Calculated properties

## Pb3Ti2O7 (space group I4/mmm)
vdW-DF-cx results
unit-cell volume (24 atoms): 316.6 Å³

## LiNiO$_{2}$ (lithium nickel oxide) (space group Imma)
GGA-PBE results
volume of the conventional unit cell (Z = 8): 265.6 Å³

## MoO$_{6}$Y$_{3}$ (space group R-3)
GGA-PBEsol results
remark: doubtful: a missing or small moment may come from starting with too little spin, or none
conventional cell volume (hexagonal axes, Z = 6): 773.4 Å³

## zinc silicate-II
rigid-ion Morse (force field) results
unit cell volume (Z = 4): 317.2 Å³

## ordered In$_{0.5}$Ga$_{0.5}$N (space group R-3m)
PET-OMat-S (machine-learned potential) results
cell volume (hexagonal axes): 137.0 Å³
number of atoms in the cell: 12

## Ga$_{3}$MoO$_{6}$ (space group P-3m1)
r²SCAN+rVV10 results
volume of the conventional unit cell: 105.3 Å³
number of atoms in the cell: 10

## Al$_{5}$CuNiPt$_{2}$ (space group P3m1)
revTPSS results
cell volume V: 145.1 Å³
number of formula units Z: 1

## Ca$_{6}$Ge$_{2}$OS (space group Fm-3m)
GGA-PBE results
unit cell volume (Z = 4): 991.8 Å³

## AgC$_{2}$Li (space group P-6m2)
r²SCAN results
unit-cell volume (4 atoms): 65.56 Å³

## Ba$_{3}$O$_{14}$PbV$_{4}$ (space group P-1)
r²SCAN results
volume of the unit cell: 708.4 Å³
number of formula units Z: 2

## AlIr$_{2}$La$_{6}$ (space group Immm)
r²SCAN results
cell volume: 1079 Å³
number of formula units Z: 4

## Al$_{2}$Zr$_{3}$ (space group P4$_{2}$/mnm)
r²SCAN results
unit cell volume (Z = 4): 409.4 Å³
volume per atom: 20.47 Å³

## Hf4V2O11 (space group C2/m)
GGA-PBE results
unit cell volume (Z = 2): 452.2 Å³

## Ba$_{2}$O$_{5}$U (space group Pnma)
r²SCAN+U results
conventional cell volume: 562.9 Å³
number of atoms in the cell: 32
volume per atom: 17.59 Å³

## In$_{6}$STe$_{5}$ (space group Cm)
PET-OMAD-S+D3(BJ) (machine-learned potential) results
volume of the conventional unit cell (Z = 2): 759.0 Å³

## BiF$_{4}$Tl (space group P4/mmm)
r²SCAN results
unit cell volume: 105.5 Å³
number of atoms in the cell: 6

## In$_{6}$PdSn$_{2}$ (space group C2)
r²SCAN+rVV10 results
cell volume (Z = 2): 455.8 Å³
volume per atom: 25.32 Å³

## AlO$_{2}$SY (space group P4mm)
GGA-PBEsol results
cell volume V (Z = 1): 72.01 Å³

## Cl$_{4}$Sc$_{4}$SeTe$_{3}$ (space group Fmm2)
HSE06+D3 results
unit cell volume (48 atoms): 1352 Å³
volume per atom: 28.17 Å³

## OSr$_{2}$Te (space group P4/mmm)
GGA-PBE results
unit cell volume (4 atoms): 119.4 Å³
volume per atom: 29.85 Å³

## RhPt3Pd2 (space group P4/mmm)
r²SCAN-L results
conventional cell volume (6 atoms): 91.45 Å³

## SiO2 (space group P3121)
r²SCAN results
unit cell volume (Z = 6): 295.7 Å³
volume per atom: 16.43 Å³

## As$_{2}$Au$_{2}$CaSr (space group Pnnm)
r²SCAN+rVV10 results
unit cell volume: 278.4 Å³
number of formula units Z: 2
volume per atom: 23.20 Å³

## PSc$_{2}$Sn (space group Cmcm)
HSE06 results
unit cell volume: 341.0 Å³
number of atoms in the cell: 16
volume per atom: 21.31 Å³

## GaMg (space group Pm-3m)
r²SCAN results
cell volume (2 atoms): 37.34 Å³

## Au$_{3}$Cu$_{4}$PdSn$_{4}$ (space group Amm2)
GGA-PBEsol results
unit cell volume (Z = 2): 416.3 Å³

## Al$_{5}$Pd$_{3}$Ru$_{3}$Sn (space group Cmm2)
PET-OMAD-S (machine-learned potential) results
volume of the unit cell (24 atoms): 337.9 Å³

## La$_{4}$O$_{4}$SSe (space group C2/m)
GGA-PBE results
unit-cell volume (20 atoms): 409.0 Å³

## Sc$_{5}$Si$_{3}$ (space group P6$_{3}$/mcm)
r²SCAN results
unit cell volume: 314.2 Å³
number of formula units Z: 2

## Hf3Rh2IrBi3 (space group P3m1)
GGA-PBE results
unit cell volume (9 atoms): 200.2 Å³

## SbOF3 (space group P-1)
r²SCAN+rVV10 results
volume of the conventional unit cell (Z = 2): 130.3 Å³

## ordered CaTe$_{0.75}$Se$_{0.25}$ (space group Pm-3m)
GGA-PBEsol results
cell volume V: 238.8 Å³
number of atoms in the cell: 8
volume per atom: 29.85 Å³